DFT results

Calculations on Y3Se4 (Cmmm) with a learned potential, harmonic, on a structure that the potential relaxed and DFT didn't yield a ratio of the lowest phonon gap's upper edge to its lower (1 if there is no gap) by a learned potential of 1, a zero-point energy by a learned potential of 27.2 meV per atom and a vibrational entropy at 298 K by a learned potential of 252.0 J/(mol K). With r²SCAN, we obtain for RbLiF₂ (C2/c) an isochoric heat capacity (50 K) of 26.8 J/(mol K), an isochoric heat capacity (100 K) of 50.4 J/(mol K), an isochoric heat capacity (200 K) of 74.4 J/(mol K), an isochoric heat capacity (298 K) of 85.2 J/(mol K), an isochoric heat capacity (600 K) of 95.6 J/(mol K) and an isochoric heat capacity (1000 K) of 98.0 J/(mol K). Calculations on amorphous Al68Lu32 oxide with r2SCAN+rVV10 (remark: a learned potential made the glass) yield a vibrational entropy at 300 K of 2.02 k_B per atom and a zero-point energy of 80.3 meV/atom. Calculations on KLiTe (P63/mmc) with PET-OMAD-S (machine-learned potential) yield a lowest optical phonon at the zone centre (negative if imaginary) of 52.49 cm⁻¹, a mean linear thermal expansion coefficient at 300 K of 40.64 10⁻⁶/K, a thermal expansion coefficient across the c axis at 300 K of 27.72 10⁻⁶/K, a thermal expansion coefficient along the c axis at 300 K of 66.47 10⁻⁶/K, a mean Grüneisen parameter at 300 K of 1.478 and a heat capacity at constant pressure at 300 K of 74.04 J/(mol K). With r²SCAN, we obtain for Zr4GeP (P4/mcc) an energy above hull of 16 meV/atom, a cohesive energy of 5.99 eV/atom, a states at Fermi level of 0.34 per eV per atom, an unenhanced Sommerfeld coefficient of 4.74 mJ/(mol K²) and a density of 6.74 g/cm³. Calculations on Na₄MgIn₃ (P-4m2) with r²SCAN yield an energy above hull of 5 meV/atom, a cohesive energy of 1.85 eV/atom, a states at Fermi level of 0.26 per eV per atom, an unenhanced Sommerfeld coefficient of 4.96 mJ/(mol K²) and a density of 3.84 g/cm³. With r2SCAN+U, quasi-harmonic to first order, at constant pressure, with the electrons' part, if any, we obtain for LiCuO₂ (I4₁/amd) a heat capacity at constant pressure at 300 K by r2SCAN+U of 79.2 J/(mol K). With PBEsol+DMFT, we obtain for VCo₂ (Immm) an electronic heat capacity coefficient γ of 17.091 mJ/(mol K²). Calculations on CaMgGa2 (P4/mmm) with r²SCAN yield an energy above hull of 100 meV/atom, a cohesive energy of 2.72 eV/atom, a states at Fermi level of 0.27 per eV per atom, an unenhanced Sommerfeld coefficient of 2.56 mJ/(mol K²) and a density of 4.02 g/cm³. With PET-MAD, harmonic, on a structure that the potential relaxed and DFT didn't, we obtain for Ni₃RuSb₃ (P2₁) a ratio of the lowest phonon gap's upper edge to its lower (1 if there is no gap) by a learned potential of 1, a zero-point energy by a learned potential of 27.3 meV per atom and a vibrational entropy at 298 K by a learned potential of 254.1 J/(mol K). Calculations on ScPtRhZn (I-4m2) with PBEsol+DMFT yield an electronic heat capacity coefficient γ of 4.892 mJ/(mol K²). With r²SCAN, we obtain for Ba2AuZnSn2 (P-6m2) an energy above hull of 11 meV/atom, a cohesive energy of 3.29 eV/atom, a states at Fermi level of 0.53 per eV per atom, an unenhanced Sommerfeld coefficient of 7.56 mJ/(mol K²), a density of 6.68 g/cm³ and a formation energy with spin-orbit coupling of -0.717 eV/atom.